Computed values

When AgIn5Te4Se4 in P-42m is calculated with HSE, the computed direct gap Eg^dir is 0.88 eV, the bandgap calculated with spin–orbit coupling (SOC) is 0.72 eV and the computed direct band gap with SOC is 0.72 eV.